Calculations on Y5Fe2Au (I4/mcm) with r²SCAN yield a magnetic moment per formula unit of 2.07 μB.
With r²SCAN+U, we obtain for colquiriite-type LiCaCrF6 (remark: the magnetic order is undecided) a magnetic moment per formula unit of 3.00 μB.